{"compound": "NaSn2(PO4)3", "space_group": "No. 148", "method": "r2SCAN", "E_above_hull [meV atom⁻¹]": 0.0, "cohesive energy Ec [eV per atom]": 5.15, "density [g/cm3]": 3.80, "formation energy per atom including spin-orbit coupling [eV per atom]": -2.266}